Calculated properties

We ran r2SCAN+SOC on marcasite-type OsTe<sub>2</sub> (remark: The undoped crystal's own electrons and holes change the coefficient by 10 μV/K or more up to 10¹⁹ per cm³ at 900 K, and the second set's often at heavier doping and lower temperature too. Those values hang on the gap, and on giving electrons and holes the same relaxation time. r2SCAN usually makes a gap too narrow. HSE06 gives these bands a gap of 1.07 eV) and found that its undoped conductivity over relaxation time (a, 600 K) is 0.0067 ×10¹⁸ per Ω m s, its undoped conductivity over relaxation time (a, 900 K) is 0.13 ×10¹⁸ per Ω m s, its undoped conductivity over relaxation time (b, 600 K) is 0.0037 ×10¹⁸ per Ω m s, its undoped conductivity over relaxation time (b, 900 K) is 0.078 ×10¹⁸ per Ω m s, its undoped conductivity over relaxation time (c, 600 K) is 0.0055 ×10¹⁸ per Ω m s and its undoped conductivity over relaxation time (c, 900 K) is 0.12 ×10¹⁸ per Ω m s.